We ran r2SCAN+rVV10 shifted to the HSE06 gap on FrGeH3 (Pmn21) and found that its n_∞ is 2.03, its electronic contribution to the dielectric constant is 4.10, its index of refraction at 589 nm is 2.15, its Δn(λ → ∞) is 0.023, its optical birefringence at 589 nm is 0.027 and its E_onset (direct absorption, α = 1/μm) is 2.71 eV.
When LiSrScF6 (P-31c) is calculated with r2SCAN shifted to the HSE06 gap, the n_∞ is 1.44, the electronic contribution to the dielectric constant is 2.06, the index of refraction at 589 nm is 1.44, the Δn(λ → ∞) is 0.004, the optical birefringence at 589 nm is 0.004 and the constringence is 95.
When Sr3Sc2IrO9 (P-3m1) is calculated with r2SCAN shifted to the HSE06 gap, the n_∞ is 2.38, the electronic contribution to the dielectric constant is 5.68, the index of refraction at 589 nm is 3.96, the Δn(λ → ∞) is 0.129, the optical birefringence at 589 nm is 1.823 and the E_onset (direct absorption, α = 1/μm) is 1.95 eV.
When CsNbOBr4 (C2) is calculated with r2SCAN+rVV10 shifted to the HSE06 gap, the n_∞ is 2.08, the electronic contribution to the dielectric constant is 4.34, the index of refraction at 589 nm is 2.23, the Δn(λ → ∞) is 0.234, the optical birefringence at 589 nm is 0.386 and the constringence is 7.0.
We ran r2SCAN shifted to the HSE06 gap on stillwellite-type PrGeBO5 (P31) and found that its n_∞ is 1.80, its electronic contribution to the dielectric constant is 3.24, its index of refraction at 589 nm is 1.82, its Δn(λ → ∞) is 0.041, its optical birefringence at 589 nm is 0.043 and its constringence is 57.
We ran r2SCAN+rVV10 shifted to the HSE06 gap on KCuIF (P3m1) and found that its n_∞ is 1.90, its electronic contribution to the dielectric constant is 3.62, its index of refraction at 589 nm is 1.97, its Δn(λ → ∞) is 0.247, its optical birefringence at 589 nm is 0.299 and its constringence is 17.
We ran r2SCAN shifted to the HSE06 gap on Cu2MnSnSe3S (Cm) and found that its n_∞ is 3.02, its electronic contribution to the dielectric constant is 9.15, its index of refraction at 589 nm is 3.19, its Δn(λ → ∞) is 0.174, its optical birefringence at 589 nm is 0.456 and its E_onset (direct absorption, α = 1/μm) is 1.00 eV.
When Na2Li2RhO4 (C2/m) is calculated with r2SCAN shifted to the HSE06 gap, the n_∞ is 2.20, the electronic contribution to the dielectric constant is 4.82, the index of refraction at 589 nm is 1.97, the Δn(λ → ∞) is 0.500, the optical birefringence at 589 nm is 0.392 and the E_onset (direct absorption, α = 1/μm) is 1.73 eV.
We ran r2SCAN shifted to the HSE06 gap on GaTaO4 (C2/m) and found that its n_∞ is 1.94, its electronic contribution to the dielectric constant is 3.78, its index of refraction at 589 nm is 1.98, its Δn(λ → ∞) is 0.052, its optical birefringence at 589 nm is 0.052 and its constringence is 40.
We ran r2SCAN+U shifted to the HSE06 gap on In2VF4 (I4/mmm) and found that its n_∞ is 2.05, its electronic contribution to the dielectric constant is 4.20, its index of refraction at 589 nm is 2.18, its Δn(λ → ∞) is 0.012, its optical birefringence at 589 nm is 0.017 and its E_onset (direct absorption, α = 1/μm) is 1.98 eV.
When RaSr2CoO5 (I4/mcm) is calculated with r2SCAN+U shifted to the HSE06 gap, the n_∞ is 2.17, the electronic contribution to the dielectric constant is 4.70, the index of refraction at 589 nm is 2.36, the Δn(λ → ∞) is 0.207, the optical birefringence at 589 nm is 0.194 and the E_onset (direct absorption, α = 1/μm) is 1.64 eV.
We ran r2SCAN+rVV10 shifted to the HSE06 gap on C7H7BBr2O4 (P-1) and found that its n_∞ is 1.80, its electronic contribution to the dielectric constant is 3.23, its index of refraction at 589 nm is 1.86, its Δn(λ → ∞) is 0.398, its optical birefringence at 589 nm is 0.483 and its constringence is 15.
When Pb6CdTeO10 (C2221) is calculated with r2SCAN shifted to the HSE06 gap, the n_∞ is 2.32, the electronic contribution to the dielectric constant is 5.36, the index of refraction at 589 nm is 2.43, the Δn(λ → ∞) is 0.029, the optical birefringence at 589 nm is 0.042 and the constringence is 14.
We ran r2SCAN+rVV10 shifted to the HSE06 gap on SrPaCl6 (C2/m) and found that its n_∞ is 1.68, its electronic contribution to the dielectric constant is 2.83, its index of refraction at 589 nm is 1.70, its Δn(λ → ∞) is 0.038, its optical birefringence at 589 nm is 0.040 and its constringence is 45.
When Cu2FeGeS4 (I-42m) is calculated with r2SCAN shifted to the HSE06 gap, the n_∞ is 2.78, the electronic contribution to the dielectric constant is 7.70, the index of refraction at 589 nm is 3.18, the Δn(λ → ∞) is 0.067, the optical birefringence at 589 nm is 0.110 and the E_onset (direct absorption, α = 1/μm) is 2.33 eV.
When ordered Ba1.5Sr0.5SiO4 (P-3m1) is calculated with r2SCAN shifted to the HSE06 gap, the n_∞ is 1.77, the electronic contribution to the dielectric constant is 3.14, the index of refraction at 589 nm is 1.79, the Δn(λ → ∞) is 0.042, the optical birefringence at 589 nm is 0.045 and the constringence is 50.
We ran r2SCAN shifted to the HSE06 gap on Nd2NF3 (C2/m) and found that its n_∞ is 1.94, its electronic contribution to the dielectric constant is 3.75, its index of refraction at 589 nm is 1.99, its Δn(λ → ∞) is 0.080, its optical birefringence at 589 nm is 0.093 and its constringence is 27.
When C10H10Br6N2O2U (P-1) is calculated with r2SCAN shifted to the HSE06 gap with spin–orbit coupling, the n_∞ is 1.80, the electronic contribution to the dielectric constant is 3.24, the index of refraction at 589 nm is 1.85, the Δn(λ → ∞) is 0.281, the optical birefringence at 589 nm is 0.312 and the constringence is 21.
We ran r2SCAN+U shifted to the HSE06 gap on MoO2 (Fm-3m) and found that its n_∞ is 2.60, its electronic contribution to the dielectric constant is 6.75, its index of refraction at 589 nm is 2.72, its constringence is 18, its E_onset (direct absorption, α = 1/μm) is 3.59 eV and its calculated excess of the optical onset over the energy gap is 0.98 eV.
We ran r2SCAN+rVV10 shifted to the HSE06 gap on LiMgPSe4 (I-4) and found that its n_∞ is 2.24, its electronic contribution to the dielectric constant is 5.00, its index of refraction at 589 nm is 2.35, its Δn(λ → ∞) is 0.111, its optical birefringence at 589 nm is 0.122 and its constringence is 14.
When SrLuSi4N7 (P63mc) is calculated with r2SCAN shifted to the HSE06 gap, the n_∞ is 2.12, the electronic contribution to the dielectric constant is 4.51, the index of refraction at 589 nm is 2.17, the Δn(λ → ∞) is 0.010, the optical birefringence at 589 nm is 0.013 and the constringence is 36.
When C11H18BNO5 (P21) is calculated with r2SCAN+rVV10 shifted to the HSE06 gap, the n_∞ is 1.66, the electronic contribution to the dielectric constant is 2.75, the index of refraction at 589 nm is 1.68, the Δn(λ → ∞) is 0.168, the optical birefringence at 589 nm is 0.186 and the constringence is 33.
We ran r2SCAN+rVV10 shifted to the HSE06 gap on CaSeO4·2H2O (C2/c) and found that its n_∞ is 1.61, its electronic contribution to the dielectric constant is 2.59, its index of refraction at 589 nm is 1.62, its Δn(λ → ∞) is 0.020, its optical birefringence at 589 nm is 0.022 and its constringence is 63.
We ran r2SCAN+rVV10 shifted to the HSE06 gap on ordered Ba0.5Sr0.5Te (R-3m) and found that its n_∞ is 2.33, its electronic contribution to the dielectric constant is 5.42, its index of refraction at 589 nm is 2.51, its Δn(λ → ∞) is 0.005, its optical birefringence at 589 nm is 0.010 and its E_onset (direct absorption, α = 1/μm) is 2.93 eV.
When AgHgPO4 (Fdd2) is calculated with r2SCAN shifted to the HSE06 gap, the n_∞ is 1.95, the electronic contribution to the dielectric constant is 3.79, the index of refraction at 589 nm is 2.03, the Δn(λ → ∞) is 0.079, the optical birefringence at 589 nm is 0.070 and the E_onset (direct absorption, α = 1/μm) is 2.54 eV.
When C16H15NO (P1) is calculated with r2SCAN+rVV10 shifted to the HSE06 gap, the n_∞ is 1.77, the electronic contribution to the dielectric constant is 3.12, the index of refraction at 589 nm is 1.81, the Δn(λ → ∞) is 0.201, the optical birefringence at 589 nm is 0.225 and the constringence is 25.
We ran r2SCAN shifted to the HSE06 gap with spin–orbit coupling on Cs3Ca2PbF9 (P-3m1) and found that its n_∞ is 1.57, its electronic contribution to the dielectric constant is 2.48, its index of refraction at 589 nm is 1.59, its Δn(λ → ∞) is 0.000, its optical birefringence at 589 nm is 0.000 and its constringence is 52.
We ran r2SCAN+U shifted to the HSE06 gap on Ra2LuMoO6 (Immm) and found that its n_∞ is 2.30, its electronic contribution to the dielectric constant is 5.27, its index of refraction at 589 nm is 2.41, its Δn(λ → ∞) is 0.048, its optical birefringence at 589 nm is 0.578 and its E_onset (direct absorption, α = 1/μm) is 1.60 eV.
We ran r2SCAN+U+rVV10 shifted to the HSE06 gap on AgCrF6 (P-1) and found that its n_∞ is 1.96, its electronic contribution to the dielectric constant is 3.85, its index of refraction at 589 nm is 2.19, its Δn(λ → ∞) is 0.204, its optical birefringence at 589 nm is 0.274 and its E_onset (direct absorption, α = 1/μm) is 2.56 eV.
When Mg3BiSb (P-1) is calculated with r2SCAN+rVV10 shifted to the HSE06 gap, the n_∞ is 3.08, the electronic contribution to the dielectric constant is 9.48, the index of refraction at 589 nm is 3.75, the Δn(λ → ∞) is 0.069, the optical birefringence at 589 nm is 0.238 and the E_onset (direct absorption, α = 1/μm) is 1.72 eV.
When AgPt(SO4)2 (C2/m) is calculated with r2SCAN shifted to the HSE06 gap, the n_∞ is 1.96, the electronic contribution to the dielectric constant is 3.83, the index of refraction at 589 nm is 2.10, the Δn(λ → ∞) is 0.123, the optical birefringence at 589 nm is 0.184 and the E_onset (direct absorption, α = 1/μm) is 2.68 eV.
We ran r2SCAN+U shifted to the HSE06 gap on Na3CoIn3O8 (R-3m) and found that its n_∞ is 2.00, its electronic contribution to the dielectric constant is 4.01, its index of refraction at 589 nm is 2.10, its Δn(λ → ∞) is 0.183, its optical birefringence at 589 nm is 0.226 and its constringence is 12.